WAmFeNaO6 (P21)
functional: r2SCAN+U
3d orbital population per Fe atom (occupied states): 6.1
occupied Fe 3d band center relative to the valence band maximum: -3.70 eV
6d orbital population per Am atom (occupied states): 1.1
occupied Am 6d band center relative to the valence band maximum: -4.87 eV
5f orbital population per Am atom (occupied states): 6.2
occupied Am 5f band center relative to the valence band maximum: -0.83 eV

RaZnS2 (Cmcm)
functional: r2SCAN+rVV10
3d orbital population per Zn atom (occupied states): 10
occupied Zn 3d band center relative to the valence band maximum: -6.32 eV
3p orbital population per S atom (occupied states): 5.4
occupied S 3p band center relative to the valence band maximum: -1.87 eV

InZnAu2Ba (I-4m2)
functional: r2SCAN
5s orbital population per In atom (occupied states): 1.6
centroid of the occupied In 5s PDOS (E_F = 0): -5.49 eV
5p orbital population per In atom (occupied states): 2.7
centroid of the occupied In 5p PDOS (E_F = 0): -2.98 eV

Bi2In6Pd (P-62m)
functional: r2SCAN+rVV10
4d orbital population per Pd atom (occupied states): 9.3
centroid of the occupied Pd 4d PDOS (E_F = 0): -3.52 eV
5s orbital population per In atom (occupied states): 1.3
centroid of the occupied In 5s PDOS (E_F = 0): -4.74 eV
5p orbital population per In atom (occupied states): 1.7
6s orbital population per Bi atom (occupied states): 1.7

RhCeGe (Pnma)
functional: r2SCAN
4s orbital population per Ge atom (occupied states): 1.3
centroid of the occupied Ge 4s PDOS (E_F = 0): -8.85 eV
4p orbital population per Ge atom (occupied states): 2.7
centroid of the occupied Ge 4p PDOS (E_F = 0): -2.84 eV

CaYbInSe4 (Pnma)
functional: r2SCAN+rVV10
5d orbital population per Yb atom (occupied states): 1.9
4f orbital population per Yb atom (occupied states): 13.3
occupied Yb 4f band center relative to the valence band maximum: -1.44 eV
5s orbital population per In atom (occupied states): 1.0
occupied In 5s band center relative to the valence band maximum: -5.64 eV
5p orbital population per In atom (occupied states): 1.6

TbNi2Si2 (I4/mmm)
functional: r2SCAN
5d orbital population per Tb atom (occupied states): 2.3
centroid of the occupied Tb 5d PDOS (E_F = 0): -2.93 eV
3d orbital population per Ni atom (occupied states): 8.9
centroid of the occupied Ni 3d PDOS (E_F = 0): -2.34 eV
3p orbital population per Si atom (occupied states): 3.0
centroid of the occupied Si 3p PDOS (E_F = 0): -3.64 eV

Ni3MnLa2P4 (P-4m2)
functional: r2SCAN
5d orbital population per La atom (occupied states): 2.3
4f orbital population per La atom (occupied states): 0.2
centroid of the occupied La 4f PDOS (E_F = 0): -2.28 eV
3d orbital population per Mn atom (occupied states): 5.7
centroid of the occupied Mn 3d PDOS (E_F = 0): -3.04 eV
3d orbital population per Ni atom (occupied states): 8.9

ZnTlAsSe3 (P21/m)
functional: r2SCAN+rVV10
6s orbital population per Tl atom (occupied states): 1.9
occupied Tl 6s band center relative to the valence band maximum: -4.49 eV
6p orbital population per Tl atom (occupied states): 1.0
3d orbital population per Zn atom (occupied states): 10
occupied Zn 3d band center relative to the valence band maximum: -6.59 eV
4s orbital population per As atom (occupied states): 1.9

Ba2FeRhO6 (Fm-3m)
functional: r2SCAN+U
5p orbital population per Ba atom (occupied states): 5.9
centroid of the occupied Ba 5p PDOS (E_F = 0): -10.78 eV
3d orbital population per Fe atom (occupied states): 5.7
centroid of the occupied Fe 3d PDOS (E_F = 0): -6.09 eV
4d orbital population per Rh atom (occupied states): 6.8
centroid of the occupied Rh 4d PDOS (E_F = 0): -4.24 eV

Rh8Ta (I4/mmm)
functional: r2SCAN
5d orbital population per Ta atom (occupied states): 3.7
centroid of the occupied Ta 5d PDOS (E_F = 0): -3.25 eV
4d orbital population per Rh atom (occupied states): 8.2
centroid of the occupied Rh 4d PDOS (E_F = 0): -2.91 eV

GaPdSc2 (Pmma)
functional: r2SCAN
4p orbital population per Ga atom (occupied states): 2.6
centroid of the occupied Ga 4p PDOS (E_F = 0): -2.44 eV

AlRuCrTi (F-43m)
functional: r2SCAN
3p orbital population per Al atom (occupied states): 2.5
occupied Al 3p band center relative to the valence band maximum: -3.24 eV

Bi4Te3Se3 (R3m)
functional: r2SCAN+rVV10
6s orbital population per Bi atom (occupied states): 2.0
occupied Bi 6s band center relative to the valence band maximum: -10.65 eV
6p orbital population per Bi atom (occupied states): 2.5
5s orbital population per Te atom (occupied states): 1.9
occupied Te 5s band center relative to the valence band maximum: -10.67 eV
5p orbital population per Te atom (occupied states): 4.3

Sc6GaBi2 (P-62m)
functional: r2SCAN
3d orbital population per Sc atom (occupied states): 1.9
centroid of the occupied Sc 3d PDOS (E_F = 0): -1.59 eV
4s orbital population per Ga atom (occupied states): 1.2
centroid of the occupied Ga 4s PDOS (E_F = 0): -6.73 eV
4p orbital population per Ga atom (occupied states): 3.0
centroid of the occupied Ga 4p PDOS (E_F = 0): -1.98 eV

NaCeBrCl4 (C2/m)
functional: r2SCAN+rVV10
5d orbital population per Ce atom (occupied states): 2.0
4f orbital population per Ce atom (occupied states): 1.0
occupied Ce 4f band center relative to the valence band maximum: -0.84 eV
4p orbital population per Br atom (occupied states): 5.2
occupied Br 4p band center relative to the valence band maximum: -1.05 eV
3p orbital population per Cl atom (occupied states): 5.4

GaLaPoO6 (P-31c)
functional: r2SCAN
5d orbital population per La atom (occupied states): 1.0
occupied La 5d band center relative to the valence band maximum: -2.21 eV
4f orbital population per La atom (occupied states): 0.2
occupied La 4f band center relative to the valence band maximum: -1.16 eV
4s orbital population per Ga atom (occupied states): 0.5
occupied Ga 4s band center relative to the valence band maximum: -4.92 eV

NH4AuI3 (P-1)
functional: r2SCAN+rVV10
2p orbital population per N atom (occupied states): 4.2
centroid of the occupied N 2p PDOS (E_F = 0): -9.67 eV
1s orbital population per H atom (occupied states): 0.5
centroid of the occupied H 1s PDOS (E_F = 0): -9.67 eV
5d orbital population per Au atom (occupied states): 9.5
centroid of the occupied Au 5d PDOS (E_F = 0): -3.87 eV

U4Tc7Si6 (Im-3m)
functional: r2SCAN
3p orbital population per Si atom (occupied states): 2.5
centroid of the occupied Si 3p PDOS (E_F = 0): -3.23 eV

AgCu2Mg2Sc5 (P4/mbm)
functional: r2SCAN
3d orbital population per Sc atom (occupied states): 2.0
centroid of the occupied Sc 3d PDOS (E_F = 0): -1.46 eV
3d orbital population per Cu atom (occupied states): 9.6
centroid of the occupied Cu 3d PDOS (E_F = 0): -3.83 eV
4d orbital population per Ag atom (occupied states): 9.7
centroid of the occupied Ag 4d PDOS (E_F = 0): -5.55 eV

ZnAg2Cu (Imm2)
functional: r2SCAN
3d orbital population per Cu atom (occupied states): 9.8
centroid of the occupied Cu 3d PDOS (E_F = 0): -2.78 eV
4d orbital population per Ag atom (occupied states): 9.9
centroid of the occupied Ag 4d PDOS (E_F = 0): -5.18 eV
3d orbital population per Zn atom (occupied states): 10
centroid of the occupied Zn 3d PDOS (E_F = 0): -7.75 eV

C6H3N3O9 (P21)
functional: r2SCAN+rVV10
2p orbital population per C atom (occupied states): 2.2
occupied C 2p band center relative to the valence band maximum: -5.41 eV
1s orbital population per H atom (occupied states): 0.3
occupied H 1s band center relative to the valence band maximum: -8.44 eV
2p orbital population per O atom (occupied states): 4.4
occupied O 2p band center relative to the valence band maximum: -3.97 eV

BiAsO3 (P21/c)
functional: r2SCAN
4p orbital population per As atom (occupied states): 1.8
occupied As 4p band center relative to the valence band maximum: -4.07 eV
2p orbital population per O atom (occupied states): 5.0
occupied O 2p band center relative to the valence band maximum: -3.24 eV

TiNaF5 (C2/c)
functional: r2SCAN
3d orbital population per Ti atom (occupied states): 1.7
occupied Ti 3d band center relative to the valence band maximum: -2.80 eV
2p orbital population per F atom (occupied states): 5.6
occupied F 2p band center relative to the valence band maximum: -1.63 eV